At the r2SCAN+rVV10 level, Sn₄Ti₆Ho in R-3m (remark: 4f moments left out) shows a magnetic moment of 6.4 μB/formula unit.

At the r2SCAN meta-GGA level, KLaBe2Si2 in P-3m1 shows a magnetic moment of 0.00 μB/formula unit.

At the r2SCAN meta-GGA level, Ir₃Pa₃Sb₄ in I-43d shows a magnetic moment of 0.00 μB/formula unit.

According to PW91, MgCuO2 in P-6m2 has a net magnetic moment of 0.00 μB per formula unit.